Computed values

YRuPdSi2 [I-4m2, no. 119] by DFT-r2SCAN (remark: metallic, and in good metals electrons carry most of the heat) -> electronic thermal conductivity by Wiedemann Franz at 300 K 33 W/(m K), bulk over shear modulus 1.73, longitudinal sound speed 6.28 km/s, transverse sound speed 3.59 km/s, mean sound speed 3.99 km/s, Debye temperature 466 K, minimum lattice thermal conductivity 1.2 W/(m K)